DFT results

Pd8TaTi5 (P4/mmm, no. 123); r2SCAN; M_tot per f.u.: 0.00 μB
K3LaPu2Se6 (C2/m, no. 12); r²SCAN+rVV10; M_tot per f.u.: 0.00 μB